First-principles data

ordered Mg₀.₅Cd₀.₅S (P3m1), holes; r2SCAN+SOC; Seebeck coefficient at 600 K and a carrier concentration of 1e+18 cm⁻³ 697 μV/K; Seebeck coefficient at 600 K and a carrier concentration of 1e+19 cm⁻³ 499 μV/K; Seebeck coefficient at 600 K and a carrier concentration of 1e+20 cm⁻³ 303 μV/K; Seebeck coefficient at 600 K and a carrier concentration of 1e+21 cm⁻³ 124 μV/K
SrMnO4 (P21/c); r2SCAN+U; magnetic moment on the manganese atom 0.85 μ_B
VSiF6 (R-3); r2SCAN+SOC; spin magnetization 0.38 T
AcCr₄Am₃O₁₂ (Pm); r2SCAN+U; average partial charge on chromium by Bader partitioning 1.85 e; average partial charge on actinium by Bader partitioning 2.26 e; average partial charge on americium by Bader partitioning 2.08 e; average partial charge on oxygen by Bader partitioning -1.33 e
Cu₂FeGaS₄ (P222₁); HSE; theoretical direct gap Eg^dir 1.67 eV; theoretical Eg^SOC 1.63 eV
ZnFeGe₂O₆ (C2/c); HSE; magnetization M 0.00 μB per atom
Sr₆TeSe₂S₃ (C2/m), electron carriers; HSE06+SOC; Seebeck coefficient at 600 K and a carrier concentration of 1e+18 cm⁻³ -579 μV/K; Seebeck coefficient at 600 K and a carrier concentration of 1e+19 cm⁻³ -381 μV/K; Seebeck coefficient at 600 K and a carrier concentration of 1e+20 cm⁻³ -193 μV/K; Seebeck coefficient at 600 K and a carrier concentration of 1e+21 cm⁻³ -53 μV/K
Pd(IO₃)₂ (Pbca), Li interstitial defect (Liᵢ), chemical potentials set by the host's decomposition products; r2SCAN+rVV10 with HSE06 band edges (remark: further charges may be stable); E_f(q = +1, EF = E_VBM) 0.42 eV; E_f(q = 0, EF = E_VBM) 2.53 eV
Ti₂WPd (P4/mmm); r²SCAN; average partial charge on titanium by Bader partitioning 1.27 e; average partial charge on tungsten by Bader partitioning -1.25 e; average partial charge on palladium by Bader partitioning -1.30 e
BaLa₂ZnS₅ (I4/mcm), La-on-Ba antisite (La_Ba); r2SCAN with HSE06 band edges; (1+/0) defect level above the top of the valence band 2.32 eV; (1+/0) defect level below the bottom of the conduction band 0.02 eV
Ga2Al3PSb4 (R3m); TASK; theoretical Eg^dir 1.084 eV
ordered AgIn₀.₅Ga₁.₅ (R3̄m); r²SCAN; main component Vzz of the EFG tensor at In -8.48 ×10²¹ V/m²; In quadrupolar asymmetry parameter ηQ 0.00; magnitude of CQ(In) 158 MHz; frequency of the uppermost In NQR line 26.4 MHz; main component Vzz of the EFG tensor at Ga -4.63 ×10²¹ V/m²; Ga quadrupolar asymmetry parameter ηQ 0.21